DFT results

Crystal	Symmetry	Theory	Result
HfScIr2	P42/mmc	r²SCAN+rVV10	volume of the unit cell (16 atoms) 270.9 Å³
Rh2Pt	P-3m1	GGA-PBEsol	unit cell volume (3 atoms) 42.08 Å³